{"compound": "ordered GaAs0.25P0.75", "space_group": "No. 215", "system": "antisite P on the Ga sublattice (P(Ga))", "method": "r2SCAN with HSE06 band edges", "emission width at 300 K (electron capture at charge +2) [eV]": 0.30}
{"compound": "BiTa7O19", "space_group": "P-6c2", "system": "Ti on Ta's site, site 12l at 0.03 0.33 0.16", "method": "r2SCAN with HSE06 band edges", "emission width at 300 K (electron capture at charge 0) [eV]": 0.70}
{"compound": "Ca5Al2P6", "space_group": "No. 55", "system": "Ge-for-P substitution (Ge(P)), site multiplicity 4, Wyckoff letter h, frac. coords 0.01 0.41 0.5", "method": "r2SCAN with HSE06 band edges", "emission width at 300 K (hole capture at charge -1) [eV]": 0.27}
{"compound": "Sr3B2S6", "space_group": "C2/c", "system": "Nd on Sr's site, site 8f at 0.16 0.49 0.59", "method": "r2SCAN with HSE06 band edges", "remark": "further charges may be stable", "emission width at 300 K (hole capture at charge 0) [eV]": 0.34}
{"compound": "SrCa4P8", "space_group": "No. 12", "system": "C-for-P substitution (C(P)), lattice site 4i, frac. coords [0.45, 0, 0.34]", "method": "r2SCAN with HSE06 band edges", "emission width at 300 K (electron capture at charge 0) [eV]": 0.36}
{"compound": "AgCd2InS4", "space_group": "No. 121", "system": "Mn-for-In substitution (Mn(In))", "method": "r2SCAN+rVV10 with HSE06 band edges", "emission width at 300 K (electron capture at charge 0) [eV]": 0.28}
{"compound": "potassium metatitanate", "space_group": "No. 63", "system": "Cl-for-O substitution (Cl(O)), 4c position, (x, y, z) = (0, 0.84, 0.25)", "method": "r2SCAN with HSE06 band edges", "emission width at 300 K (hole capture at charge 0) [eV]": 0.68}
{"compound": "K2GeAs2", "space_group": "No. 72", "system": "missing Ge atom (v(Ge))", "method": "r2SCAN+rVV10 with HSE06 band edges", "emission width at 300 K (electron capture at charge +1) [eV]": 0.36}